When trigonal Ba3 Mg8 Sr1 in P3m1 is calculated with r²SCAN, the incompressibility is 24 GPa.
When tetragonal Au1 In1 Te2 in I$\bar{4}$2d is calculated with MACE-MPA-0 (machine-learned potential), the incompressibility is 43 GPa.
We ran r²SCAN on trigonal CsGd(SO$_{4}$)$_{2}$ (cesium gadolinium sulfate) in P$\bar{3}$ and found that its incompressibility is 14 GPa.
We ran GGA-PBEsol on tetragonal Br5 Ga1 K4 in I4 and found that its incompressibility is 16 GPa.
When Ga2S2Te in I41md is calculated with GGA-PBEsol, the incompressibility is 28 GPa.
When trigonal C1 Lu2 N2 O2 in P$\bar{3}$m1 is calculated with r²SCAN, the incompressibility is 139 GPa.
When monoclinic Ag1 Al1 P2 S6 in C2 is calculated with r2SCAN+D4, the incompressibility is 35 GPa.
We ran r²SCAN on Ba3CaF8 in I4/mmm and found that its incompressibility is 66 GPa.
We ran PET-OMAD-S (machine-learned potential) on Ga3GeSe2 in Immm and found that its incompressibility is 62 GPa.
We ran r²SCAN on monoclinic C4 Nb4 Ta1 in C2/m and found that its incompressibility is 255 GPa.
We ran r2SCAN+U on Na3VF6 in P21/c and found that its incompressibility is 53 GPa.
When tetragonal Al1 Ga2 Y1 Zn1 in I$\bar{4}$m2 is calculated with r²SCAN, the incompressibility is 86 GPa.